First-principles data

With PBEsol, we obtain for LiMnBr4 [I-4] a conventional cell volume (Z = 2) of 354.6 Å³ and a volume per atom of 29.55 Å³. With revTPSS, we obtain for Pb2CGe [Pmn21] a conventional cell volume (8 atoms) of 200.0 Å³ and a volume per atom of 25.00 Å³. With OFR2, we obtain for TiIr4Al5 [P4/mmm, tetragonal] a unit cell volume (Z = 1) of 139.0 Å³ and a volume per atom of 13.90 Å³. With HISS, we obtain for CuPdAs [P4/nmm, tetragonal] a volume of the unit cell of 88.73 Å³ and a number of formula units Z of 2.